Simulation summary

compound  symmetry  functional  unit cell volume (Z = 1) [Å³]
VTaC2  P4/mmm  PET-OMAD-S (machine-learned potential)  39.96